DFT results

| compound | symmetry | functional | remark | result |
|---|---|---|---|---|
| Ru6GeSi | P4/mmm | RPBE | another spin order may be lower | net magnetisation per formula unit 1.36 Bohr magnetons |
| PdNi2 | P-3m1 | r²SCAN | - | magnetic moment 1.87 μB per formula unit |
| cobalt gallium germanide (Co4GaGe3) | R3 | GGA-PBEsol | - | magnetic moment 0.98 μB/formula unit |
| SrLaPTe | P4/nmm | HSE06+D3 | - | net magnetisation per formula unit 0.00 Bohr magnetons |
| Ag2In2TeSe3 | C2 | r2SCAN+rVV10 | - | total spin moment 0.00 μB/formula unit |
| Rh3Ni intermetallic | Pm-3m | r²SCAN | - | net moment 2.51 μB/formula unit |
| sodium copper selenide (Na3Cu8Se8) | P4/mmm | r2SCAN+rVV10 | - | magnetic moment 0.00 μB per formula unit |
| cesium lead indium bromide (Cs6Pb5InBr18) | P1 | r2SCAN+rVV10 | - | net moment 0.00 μB/formula unit |